Calculated properties

DFT-PBEsol gives Co3Ga2 [R-3m] a shear modulus of elasticity of 56 GPa and an E-modulus of 153 GPa.
WC gives the (11-20) surface of Zr4GeC2S [P-6m2] (8.4 Å film) (remark: doubtful: it includes the strain energy of another functional's geometry) a specific surface energy of 2.35 J/m².
r2SCAN+U gives Be3Mn4Ge3O12S [P-43n] (absolute temperature 300 K) a lattice thermal conductivity of 10 W/m-K, an isotopically pure lattice thermal conductivity of 10 W/m-K, a κ_lat (grain size 100 nm) of 4.4 W/m-K, a phononic thermal diffusivity of 4.7 mm²/s, an isochoric volumetric heat capacity of 2.20 MJ/(m³ K) and a C_v-weighted anharmonic phonon linewidth as % of frequency of 1.1.
DFT-r2SCAN gives AcB6 [Pm-3m] a shear modulus of elasticity of 157 GPa and an E-modulus of 364 GPa.
r2SCAN+rVV10 gives the Ti_Cr defect in Ca2CrTaO6 [C2/m] (substitution level 1/4) (remark: not the ground state) a ΔE_sub of -1.63 eV.
DFT-r2SCAN gives a (0001) film of RuIr2Co2 (about 10 Å thick (on the ordered crystal's own axes), with Rh for the outermost Ir) (remark: doubtful) an electron work function of 5.08 eV.
r2SCAN+rVV10 gives Hg3GeSe2F6 [P-3m1] a cell volume per atom of 18.4 Å3/atom.
DFT-HSE06 gives Cs2CoP4O12 [P21/c] a maximum magnitude of the atomic-sphere moment μ(Co) of 2.66 μ_B.
DFT-HSE06 predicts that a random alloy of La0.75Y0.25ScO3 [Pnma] has a band gap from the valence band maximum to the conduction band edge near k = (0.05, 0.04, 0.25) of 6.01 eV and an E_g to the CB edge at the BZ-boundary k-point (0.5, 0, 0.5) of 6.29 eV.
r2SCAN+rVV10 with HSE06 band edges predicts that BaO2(110) deposited on TiO2(110) (P42/mnm) has a hole barrier from the film into the substrate of 1.74 eV and an electron barrier from the substrate into the film of 2.23 eV.
r2SCAN+rVV10 predicts that ZnGaAlTe2Se2 [C2] has a number of electrons in occupied 5s states per Te atom of 1.7, a barycentre of the filled part of the Te 5s band referenced to the valence band edge E_v of -10.86 eV, a number of electrons in occupied 5p states per Te atom of 4.5, a barycentre of the filled part of the Te 5p band referenced to the valence band edge E_v of -2.30 eV, a number of electrons in occupied 4p states per Se atom of 4.7 and a barycentre of the filled part of the Se 4p band referenced to the valence band edge E_v of -2.85 eV.
r2SCAN+rVV10 shifted to the HSE06 gap gives C30H24Cl2CuN4O2 [P-1] a long-wavelength refractive index of 1.83, an ion-clamped dielectric constant of 3.34, a n at 589 nm of 1.90, a birefringence Δn at long wavelengths of 0.244, a birefringence Δn at 589 nm of 0.296 and a direct optical absorption onset E_onset at 1 μm⁻¹ of 3.07 eV.
DFT-r2SCAN predicts that Y2Ni2Zn [Immm] has an average QTAIM charge of Y of 1.50 e, an average QTAIM charge of Ni of -1.19 e and an average QTAIM charge of Zn of -0.62 e.
r2SCAN+rVV10 predicts that Na2CaCuBr5 [Cmc21] has a formation energy of -1.61 eV atom⁻¹.
HISS gives SC16 GaAs [Pa-3] (+1% uniaxial strain along [110]) a calculated smallest direct gap of 0.292 eV, an energy relative to the unstrained structure of 0.982 meV atom⁻¹ and a σ (uniaxial, tension positive) of 1.460 GPa. When unstrained GaAs (ZnS type, F-43m) is measured, the band gap is 1.35 eV (298 K).
r2SCAN+rVV10 gives RbTbSe2(10-14) covered by Ag3Sn(100) (remark: this method failed a lab check: work of separation) an interfacial work of separation of 0.580 J/m².
r2SCAN+rVV10 with HSE06 band edges gives the C_As defect in K3Ag3As2 [R-3m] a zero-phonon energy for hole capture at a centre of charge -1 of 1.04 eV, a structural relaxation energy after a defect of charge -1 captures a hole of 0.27 eV, an average phonon energy ⟨ħω⟩ for hole trapping at a defect of charge -1 of 28 meV, a Huang–Rhys factor (lower bound) for hole capture in the -1 charge state of 9.6, a classical nonradiative hole-trapping barrier (defect charge -1 before capture) of 0.57 eV and a peak photon energy emitted if hole capture by the -1 charge state is radiative of 0.78 eV.
DFT-r2SCAN gives MgCuAuGa [F-43m] an unscreened plasma energy of the conduction electrons of 7.87 eV, a position of the lowest plasmon resonance of 13.73 eV, a negative of the ratio of the real to the imaginary part of the permittivity at 633 nm of 0.00, an absorptance averaged over the solar spectrum in the opaque limit of 29 %, a daylight transmittance of a 10 nm film of 14 % and a ⟨ε_2^inter⟩ (800–2500 nm) of 14.
DFT-r2SCAN predicts that Ce2FeIr3Si4 [P-4m2] has a D(E_F) of 0.45 per eV per atom.
DFT-PBEsol gives Y2CdCu [P4/mmm] a direction-averaged ρλ of 16.32 10⁻¹⁶ Ω m², a ρλ figure of merit for basal-plane transport of 18.95 10⁻¹⁶ Ω m², a ρλ figure of merit for c-axis transport of 12.78 10⁻¹⁶ Ω m², a polycrystalline Poisson's ratio ν (Hill average) of 0.304, a polycrystalline P-wave velocity of 4.160 km s⁻¹ and a v_t (polycrystal) of 2.208 km s⁻¹.
r2SCAN+U gives Dy2NiMnO6 double perovskite (absolute temperature 300 K) a force from third-order IFCs as % of that from second-order IFCs at classical thermal displacements of 14, a four-phonon share of heat-carrying phonon scattering in per cent of 6 and a Wigner coherence term as a percentage of total κ_L of 5.
r2SCAN+rVV10 predicts that TiCoSb(110) covered by Ag(110) has a minimum distance across the interface d_min of 2.56 Å and an interface dipole potential of -0.0443 eV.
DFT-r2SCAN gives TiNi4Zn3 [Pmma] a R(450 nm) of 55 %, a R(550 nm) of 57 %, a R(633 nm) of 55 % and a R(650 nm) of 55 %.
HSE06 + SOC predicts that p-type transport in SrZr(BO3)2 [R-3] has a Seebeck coefficient S at T = 300 K and doping concentration 1e+18 cm⁻³ of 698 uV/K, a Seebeck coefficient S at T = 300 K and doping concentration 1e+19 cm⁻³ of 500 uV/K, a Seebeck coefficient S at T = 300 K and doping concentration 1e+20 cm⁻³ of 306 uV/K and a Seebeck coefficient S at T = 300 K and doping concentration 1e+21 cm⁻³ of 136 uV/K.